Computed values

Q: What does r²SCAN give for Ca2RuPt3Ge4 (P-4m2)?
A: The elastic constant (C11) is 181 GPa, the elastic constant (C12) is 92.9 GPa, the elastic constant (C13) is 106 GPa, the elastic constant (C33) is 180 GPa, the elastic constant (C44) is 45.7 GPa and the elastic constant (C66) is 57.3 GPa.